First-principles data

FeIn₂S₄ (I-4, No. 82) / DFT (PBEsol) / unit cell volume 326.2 Å³ / number of atoms in the cell 14 / volume per atom 23.30 Å³
Ba2TiSnO6 (Pmm2) / DFT (PBE) / conventional cell volume 139.4 Å³ / number of atoms in the cell 10 / volume per atom 13.94 Å³
P4S5I2 (P1) / DFT (r2SCAN) / unit cell volume (Z = 1) 370.8 Å³ / volume per atom 33.71 Å³
Na₂UTeO₇ (Ama2, No. 40) / DFT (r2SCAN) / cell volume 590.5 Å³ / number of formula units Z 4
ThPtPb (F-43m, No. 216) / DFT (r2SCAN) / volume of the conventional unit cell 323.2 Å³ / number of formula units Z 4
IrTa₂O₇ (Pnma, No. 62) / r²SCAN+rVV10 / unit cell volume 460.8 Å³ / number of atoms in the cell 40
CBiO3 (R-3m) / DFT (LDA) / cell volume (hexagonal axes, 30 atoms) 383.0 Å³
LiCo₂Pb₆ (P4/mbm, No. 127) / DFT (PBE) / unit cell volume (Z = 2) 425.0 Å³
Al₄Ga₂PAs₂Sb₃ (Pm, No. 6) / DFT (LDA) / volume of the unit cell 296.1 Å³ / number of atoms in the cell 12
IrSi2 (Pnnm) / HSE12s / unit-cell volume (6 atoms) 91.52 Å³ / volume per atom 15.25 Å³
B1 SrO / DFT (LDA) / volume of the unit cell (8 atoms) 130.8 Å³ / volume per atom 16.35 Å³
ordered ZnS₀.₅Se₀.₅ (P3m1, No. 156) / DFT (r2SCAN) / unit cell volume (4 atoms) 84.61 Å³
BaSr₂Zn (I4/mmm, No. 139) / DFT (r2SCAN) / volume of the conventional unit cell (Z = 4) 707.9 Å³ / volume per atom 44.24 Å³
Cd₂Zn₂TeSe₃ (Fmm2, No. 42) / Stillinger-Weber (force field) / volume of the conventional unit cell 851.1 Å³ / number of atoms in the cell 32 / volume per atom 26.60 Å³
LaPt₂O₄ (I4₁/a, No. 88) / DFT (r2SCAN) / cell volume V 368.2 Å³ / number of formula units Z 4 / volume per atom 13.15 Å³
GeSi₂N₄ (Pm, No. 6) / PET-OMAD-S (machine-learned potential) / cell volume (Z = 2) 155.1 Å³
In₅NP₂Sb₂ (Cm, No. 8) / DFT (PBEsol) / volume of the conventional unit cell 532.6 Å³ / number of formula units Z 2
Li₂CuBi (F-43m, No. 216) / DFT (PBEsol) / conventional cell volume 266.7 Å³ / number of formula units Z 4 / volume per atom 16.67 Å³
Fe₂Ni₅Si (Pbam, No. 55) / DFT (r2SCAN) / unit cell volume 175.7 Å³ / number of formula units Z 2 / volume per atom 10.98 Å³
Mg₃B₂N₄ (P4₂/n, No. 86) / DFT (r2SCAN) / cell volume (18 atoms) 250.2 Å³
ZrZnGa₄Al₁₀ (P4/mmm, No. 123) / DFT (r2SCAN) / unit cell volume (Z = 1) 259.7 Å³
RbMgSb (P4/nmm, No. 129) / r²SCAN+rVV10 / volume of the unit cell (6 atoms) 200.6 Å³
Si₂NF₅ (P2₁, No. 4) / r²SCAN+rVV10 / unit cell volume 430.1 Å³ / number of formula units Z 4
Y₂MoO₆ (Ccce, No. 68) / hybrid DFT (HSE06) / unit cell volume 463.3 Å³ / number of atoms in the cell 36